Simulation summary

r2SCAN run on HoScS3 in Pnma, T/K = 300 finished: a-axis lattice thermal conductivity of a single 100 nm grain = 1.6 W/mK, phonon thermal conductivity in the b direction inside one 100 nm grain = 1.7 W/mK, intragrain lattice thermal conductivity along c for a grain size of 100 nm = 1.4 W/mK